First-principles data

According to DFT (r2SCAN), ScB12C2 (Imma, #74) has an electronic DOS at the Fermi energy of 0.066 per eV per atom.